First-principles data

crystal, symmetry, system, theory, result, observed
CoHfMgNi, F-43m, -, r2SCAN, energy above the convex hull 57 meV per atom; cohesive energy 4.62 eV/atom; density of states at the Fermi level 0.40 per eV per atom; γ_band 3.76 mJ/(mol K²); volumetric mass density 9.03 g/cm3; DFT+SOC formation energy -0.257 eV/atom, -
cotunnite-type CaH2, Pnma, -, PET-OMAD-S (machine-learned potential), wavenumber of the lowest-lying optical phonon at the Brillouin zone centre (negative if imaginary) 121.2 cm⁻¹; mean linear expansion coefficient α at room temperature 16.07 ppm/°C; mode-averaged Grüneisen parameter at room temperature 1.233; C_P(T = 300 K) 39.00 J/(mol K); entropy at 298.15 K 36.15 J/(mol K), "heat capacity 41 J/(mol K) (298.15 K), standard entropy 42 J/(mol K) (orthorhombic, 298 K)"
HfNiIrSn, F-43m, -, r2SCAN, energy above the convex hull 125 meV per atom; cohesive energy 5.90 eV/atom; density of states at the Fermi level 0.62 per eV per atom; γ_band 5.88 mJ/(mol K²); volumetric mass density 13.96 g/cm3; DFT+SOC formation energy -0.546 eV/atom, -
AlCo2W, Fm-3m, in the TaCo2Al lattice, PBEsol+DMFT, electronic heat capacity coefficient 33.260 mJ/(mol K²), -
Cs2MgFe(CN)6, Fm-3m, -, r2SCAN, Cv (T = 50 K) 85 J/(mol K); Cv (T = 100 K) 146 J/(mol K); Cv (T = 200 K) 234 J/(mol K); Cv (T = 298 K) 283 J/(mol K); Cv (T = 600 K) 338 J/(mol K); Cv (T = 1000 K) 365 J/(mol K), -
Ru6Y5Zr, Immm, -, r2SCAN, energy above the convex hull 30 meV per atom; cohesive energy 5.71 eV/atom; density of states at the Fermi level 0.53 per eV per atom; γ_band 14.9 mJ/(mol K²); volumetric mass density 8.28 g/cm3, -
ordered Hf0.5Zr0.5NbN2, P3m1, in the HfZrRu2N4 lattice, PBEsol+DMFT, electronic heat capacity coefficient 4.180 mJ/(mol K²), -
In3Se, Imm2, -, r²SCAN+rVV10, energy above the convex hull 84 meV per atom; cohesive energy 2.90 eV/atom; density of states at the Fermi level 0.31 per eV per atom; γ_band 2.96 mJ/(mol K²); volumetric mass density 6.60 g/cm3, -
Pd8Al2Se, P4/mmm, -, r2SCAN, energy above the convex hull 11 meV per atom; cohesive energy 4.41 eV/atom; density of states at the Fermi level 0.27 per eV per atom; γ_band 6.9 mJ/(mol K²); volumetric mass density 9.76 g/cm3, -
lithium trisilicate (Li2Si3O7), Pbcm, -, r2SCAN, Cv (T = 50 K) 19 J/(mol K); Cv (T = 100 K) 58 J/(mol K); Cv (T = 200 K) 134 J/(mol K); Cv (T = 298 K) 185 J/(mol K); Cv (T = 600 K) 254 J/(mol K); Cv (T = 1000 K) 281 J/(mol K), -
BCo6Ti2, Fm-3m, "(111) slab, 12.5 Å thick film", PBEsol+DMFT, electronic heat capacity coefficient 40.779 mJ/(mol K²), -
FeNb5, P4/mmm, -, PBEsol+DMFT, electronic heat capacity coefficient 21.480 mJ/(mol K²), -